Compound  Space group  Case  Functional  Result
triclinic C9H6O7Sr  P-1  -  r2SCAN+rVV10  elastic stiffness C45 0.1 GPa; elastic stiffness C46 -0.9 GPa; elastic stiffness C56 0.6 GPa
monoclinic Cu2GeHgSe2Te2  C2  La atom occupying a Hg lattice site (La_Hg), at the allowed chemical potentials that minimize its formation energy  r2SCAN+rVV10 with HSE06 band edges  midgap formation energy 1.81 eV